DFT results

Task: estimate the DFT (r2SCAN) result for Cu3Ni2Sr (space group Cmcm, no. 63).
Answer: ε2^inter(3 eV) 11 and ε2^inter(5 eV) 4.9

Q: What does DFT (r2SCAN) give for CuRhSc2 (space group Pmma, no. 51)?
A: The ε2^inter(3 eV) is 6.7 and the ε2^inter(5 eV) is 10.

Q: What does hybrid DFT (HSE06) give for C30H34O8 (space group C2, no. 5)?
A: The calculated electronic band gap is 5.41 eV.

Task: estimate the r2SCAN + spin-orbit coupling result for hole carriers in PdCaBN (space group P4/nmm, no. 129) (remark: The undoped crystal's own electrons and holes change the coefficient by 10 μV/K or more up to 10²⁰ per cm³ at 300 K, up to 10²¹ at 600 K and up to 10²¹ at 900 K, and the second set's often at heavier doping and lower temperature too. Those values, of which some even have their sign reversed, hang on the overlap, and on giving electrons and holes the same relaxation time. r2SCAN can close a real gap. HSE06 gives these bands no gap).
Answer: Seebeck coefficient S at room temperature and doping concentration 1e+18 cm⁻³ -3 μV/K, Seebeck coefficient S at room temperature and doping concentration 1e+19 cm⁻³ -2 μV/K, Seebeck coefficient S at room temperature and doping concentration 1e+20 cm⁻³ 5 μV/K and Seebeck coefficient S at room temperature and doping concentration 1e+21 cm⁻³ 35 μV/K

Q: What does HSE12s give for TiCd6O8 (space group Fm-3m, no. 225) (under an applied pressure of 2 GPa)?
A: The calculated lowest direct bandgap is 1.979 eV.

Q: What does DFT (r2SCAN) give for MgVNi6 (space group P4/mmm)?
A: The V 3d projected DOS at the Fermi level (states/eV per V atom) is 0.29 and the Ni 3d projected DOS at the Fermi level (states/eV per Ni atom) is 0.70.

Q: What does r2SCAN+rVV10 give for MnBiSe2I (space group C2/m, no. 12) (300 K)?
A: The median mean free path Λ of thermal energy carriers is 11 nm, the κ-weighted median phonon speed is 1.4 km/s and the τ_median of heat-conducting phonons is 7.9 ps.

Task: estimate the DFT (r2SCAN) result for CaGeSeO6 (space group P312, no. 149).
Answer: ε(0) 9.8

Task: estimate the hybrid DFT (HSE06) result for Pt3Te2 (space group R32, no. 155).
Answer: calculated electronic band gap 0.00 eV

Task: estimate the r2SCAN with the coupling to phonons result for ScBC (space group Cmcm, no. 63).
Answer: linear specific heat coefficient at the r2SCAN level 1.60 mJ/(mol K²)

Q: What does r2SCAN with HSE06 band edges give for an O vacancy (V_O) in NbInO4 (space group P2/c, no. 13) (Wyckoff site 4g, x = 0.24, y = 0.12, z = 0.6, growth conditions minimizing the defect's E_form) (remark: further charges may be stable)?
A: The ΔHf (EF = E_VBM + Eg/2) is 0.26 eV.

Q: What does hybrid DFT (HSE06) give for Sc4SbTe3 (space group P2/c)?
A: The electronic DOS in a window of about ±0.4 eV centered on the Fermi energy is 0.490 states/eV per atom.